r2SCAN with spin–orbit coupling predicts that VSnCdF6 (P-31c) has a m_orb(V) for M ∥ c of -0.029 μB and a μ_orb of V (spins ∥ [1 −1 0]) of -0.029 μB.
r2SCAN+U predicts that Mo2NF3 (Amm2) has a maximum local magnetic moment of 1.55 μB and a net magnetization of 0.00 T.
r2SCAN with HSE06 band edges gives a F self-interstitial in barium magnesium fluoride (BaMgF4) (Cmc21) a (1+/0) CTL above the VBM of 1.23 eV, a (1+/0) CTL below the CBM of 8.08 eV, a (0/1−) CTL above the VBM of 2.51 eV and a (0/1−) CTL below the CBM of 6.80 eV.
r2SCAN meta-GGA gives AlRuMnTa (F-43m) a shear modulus G of 115 GPa, an E of 294 GPa, a negative ratio of transverse to axial strain of 0.27, a theoretical density of 10.7 g/cm^3, a B of 216 GPa and an A^U of 0.10.
r2SCAN meta-GGA predicts that Ti7Al3B20 (Pmmm) has a heat of formation of -0.8 eV per atom.
r2SCAN meta-GGA gives YPd2In3 (Immm) a heat of formation of -0.7 eV per atom.
HSE06 hybrid DFT predicts that CuC3H6S3I (P-1) has a computed electronic band gap of 2.1 eV.
r2SCAN meta-GGA gives HfScSi (P4/nbm) a volume of 19 A^3/atom.
r2SCAN meta-GGA predicts that Sc6Pt5Sn (P2/m) has a N(EF) with SOC of 0.52 per eV per atom.
optB88-vdW gives Ru3Ba4O10 (Cmce) an elastic tensor component C33 of 160 GPa, an elastic tensor component C44 of 49.2 GPa and an elastic tensor component C66 of 41.8 GPa.
r2SCAN meta-GGA gives Y6Ag2C (P21/c) a volume of 26 A^3/atom.
r2SCAN+rVV10 gives ordered BiOI0.25Cl0.75 (P4mm) a CBM effective mass of 0.40 m_0.
AM05 predicts that ZnMgGeO4 (Cm) has a computed electronic band gap of 2.1 eV.
r2SCAN meta-GGA gives Ga2Ru3Hf (P-3m1) an average interband ε₂ between 800 and 2500 nm of 22.
r2SCAN meta-GGA predicts that Pt2Ga3 (C2/m) has a lattice parameter a of 7.349 Å, a unit cell dimension b of 4.248 Å, a unit cell dimension c of 5.242 Å, a theoretical density of 12.16 g/cm^3, an average nearest-neighbor distance of 2.524 Å and an average nearest-neighbor distance around Ga (CN = 6) of 2.651 Å.
MACE-MPA-0+D3(BJ) (machine-learned potential) gives CN (Pnnm) (-1% uniaxial deformation along [010]) a minimum optical phonon frequency ω_min at the Γ point (imaginary modes negative) of 282.5 cm-1.
r2SCAN meta-GGA gives CaSnV2O8 (C2/m) a √⟨u²⟩ per Cartesian component for Ca at 0 K of 0.054 Å, a √⟨u²⟩ per Cartesian component for Sn at 0 K of 0.033 Å, a √⟨u²⟩ per Cartesian component for V at 0 K of 0.039 Å and a √⟨u²⟩ per Cartesian component for O at 0 K of 0.061 Å.
DFT (PBEsol) gives PdCoSr2As2 (P-6m2) a magnetic moment per atom of 0.0 Bohr magnetons per atom.
r2SCAN meta-GGA predicts that ZnPd8La3 (R3m) has a Re(ε) at 633 nm of 2.5 and an absorptive part ε2 of the complex permittivity for 633 nm light of 18.
r2SCAN meta-GGA predicts that the (105) Rb4Cs2O surface (I4/mmm) has a work function Φ of 1.9 eV.
r2SCAN+U predicts that Fe-1212 (FeCu2YSr2O7) (Ima2) has a shear modulus G of 63.6 GPa, an E of 163 GPa, a negative ratio of transverse to axial strain of 0.28, a theoretical density of 5.51 g/cm^3, a B of 125 GPa and an A^U of 0.21.
HSE06+D3 predicts that AuEuSb (P63/mmc) has a ΘD of 224 K.
r2SCAN meta-GGA gives Mg2La3SbO9 (P21/c) a mean La Bader volume of 17.8 Å³, a mean Mg Bader volume of 4.5 Å³, a mean Sb Bader volume of 8.6 Å³ and a mean O Bader volume of 13.3 Å³.
r2SCAN+U+rVV10 predicts that MnAg2NaBr6 (R3) has a maximum ρλ over the transport axes of 46.7 ×10⁻¹⁶ Ω m² and a spin polarization of the current of 19 %.
r2SCAN meta-GGA predicts that the Mössbauer signal from 193Ir nuclei in Al5Ir6Zr (Cmmm) has a mean isomer shift δ with respect to metallic iridium of -0.16 mm/s.
r2SCAN with spin–orbit coupling predicts that mobile electrons in Sr3Ba3As4P2 (P-62m) (remark: The undoped crystal's own electrons and holes change the coefficient by 10 μV/K or more up to 10¹⁸ per cm³ at 600 K and up to 10¹⁹ at 900 K, and the second set's often at heavier doping and lower temperature too. Those values hang on the gap, and on giving electrons and holes the same relaxation time. r2SCAN usually makes a gap too narrow. HSE06 gives these bands a gap of 0.87 eV) has a maximum PF/τ at 300 K of 6.6 ×10¹⁰ W/(m K² s), a maximum PF/τ at 600 K of 25 ×10¹⁰ W/(m K² s) and a maximum PF/τ at 900 K of 46 ×10¹⁰ W/(m K² s).
r2SCAN+rVV10 predicts that Dy2O3(110) with a SiGe(110) overlayer has a work of separation of 1.88 J/m^2, a shortest nearest-neighbor distance across the interface of 1.68 Å and an interface dipole of 2.48 eV.
DFT (PBEsol) gives AuPtNb2 (Cmmm) an intrinsic resistivity at 300 K of 12 μΩ-cm.
r2SCAN meta-GGA predicts that SrAgIrF6 (P-31c) has a heat of formation of -2.3 eV per atom.
DFT (PBEsol) gives VKCsF2Br4 (I-4m2) a volume of 30 A^3/atom.
r2SCAN+U predicts that RuPuAgO6 (C2/c) has a Bader partial charge averaged over Ag sites of 1.07 e, a Bader partial charge averaged over Pu sites of 2.57 e, a Bader partial charge averaged over Ru sites of 2.07 e and a Bader partial charge averaged over O sites of -0.95 e.
r2SCAN+rVV10 predicts that perovskite CaZrS3 (Pnma) has a magnetic moment per atom of 0.0 Bohr magnetons per atom.